Computed values

BLYP run on GaTi₂C (space group R3m) finished: E_f = -0.75 eV per atom
r²SCAN run on Au₂Pt₃Sr₃Ba (space group Cmcm) finished: E_f = -0.82 eV per atom
r²SCAN run on InRuCo₂N (space group P4/mmm) finished: E_f = 0.05 eV per atom
r²SCAN run on VNi9Al2 (space group P4/mmm) finished: E_f = -0.38 eV per atom
r²SCAN run on AlB2-type NbB2 (space group P6/mmm) finished: E_f = -0.76 eV per atom [experiment: formation enthalpy -251.2 kJ/mol (298 K)]
vdW-DF-cx run on SnThK₂S₄ (space group P2/m) (remark: doubtful: it includes the strain energy of another functional's geometry) finished: E_f = -1.51 eV per atom
r²SCAN+rVV10 run on MoTa₂CN₂ (space group Ama2) finished: E_f = -0.84 eV per atom
r²SCAN run on Hf6ZnBi2 (space group P-62m) finished: E_f = -0.24 eV per atom